Computed values

With r²SCAN, we obtain for CuMn2NaP2 [No. 107] a ρ_calc of 3.66 g/cm³, an energy relative to the most stable decomposition products of 83 meV/atom and an E_coh of 3.50 eV per atom.
Calculations on CsNaSn2Se5 [P-1] with r2SCAN+rVV10 yield a ρ_calc of 4.70 g/cm³ and an E_coh of 3.29 eV per atom.
With r2SCAN+U, we obtain for F12Li4Mn3 [No. 148] a ρ_calc of 3.51 g/cm³ and an energy relative to the most stable decomposition products of 54 meV/atom.
With GGA-PBE, we obtain for AsFe2 [No. 189] a ρ_calc of 8.23 g/cm³, an energy relative to the most stable decomposition products of 91 meV/atom, an E_coh of 4.32 eV per atom and a DOS at EF of 0.92 per eV per atom.
Calculations on NaLiTa2S4 [Pnnm] with r²SCAN yield a ρ_calc of 6.42 g/cm³, an energy relative to the most stable decomposition products of 19 meV/atom and an E_coh of 5.19 eV per atom.
Calculations on BHO2 [No. 9] with r²SCAN yield a ρ_calc of 2.64 g/cm³ and an E_coh of 5.50 eV per atom. In experiments on BHO2 (cubic, P-43n), the density is 2.487 g/cm³ (single crystal).
With r2SCAN+rVV10, we obtain for Zr2AsTe2 [R-3m] a ρ_calc of 6.50 g/cm³, an energy relative to the most stable decomposition products of -18 meV/atom, an E_coh of 5.20 eV per atom and a DOS at EF of 0.34 per eV per atom.
Calculations on Ca2CrF6 [Pmma] with r2SCAN+U yield a ρ_calc of 3.27 g/cm³ and an energy relative to the most stable decomposition products of 79 meV/atom.